Simulation summary

- tetragonal TiNbWAl (P4mm): r2SCAN cell volume 65.86 Å³, number of formula units Z 1
- ZrPd2Cu (I4/mmm): r2SCAN+rVV10 cell volume 122.5 Å³, number of formula units Z 2, volume per atom 15.32 Å³
- rhombohedral Co$_3$ZnGe$_4$ (R$\bar{3}$m): r2SCAN cell volume (hexagonal axes, Z = 3) 330.5 Å³, volume per atom 13.77 Å³
- tolbachite (CuCl2) (C2/m): vdW-DF2 (remark: doubtful) cell volume 141.1 Å³, number of formula units Z 2, volume per atom 23.51 Å³
- delafossite CuScO$_2$ (R$\bar{3}$m): PET-OMat-S (machine-learned potential) cell volume (hexagonal axes) 160.9 Å³, number of atoms in the cell 12
- hexagonal MnTe (P6$_3$/mmc): PET-OMat-S (machine-learned potential) (remark: not the ground state) cell volume (Z = 2) 93.02 Å³
- tetragonal CdHgS$_2$ (P$\bar{4}$m2): RPBE cell volume 110.3 Å³, number of formula units Z 1
- SrAu2Al2 (P4/nmm): r2SCAN cell volume (Z = 2) 212.3 Å³
- HgCdZnTe3 (P3m1): SevenNet-0+D3(BJ) (machine-learned potential) cell volume 194.9 Å³, number of atoms in the cell 6
- orthorhombic MnFeNi$_2$ (Pmmm): MEAM (force field) (remark: not the ground state) cell volume 46.40 Å³, number of atoms in the cell 4
- cubic ZrSe$_2$ (Fm$\bar{3}$m): r2SCAN cell volume 285.4 Å³, number of atoms in the cell 12, volume per atom 23.78 Å³
- InAl2P3 (P3m1): GFN1-xTB (tight binding) cell volume 138.6 Å³, number of formula units Z 1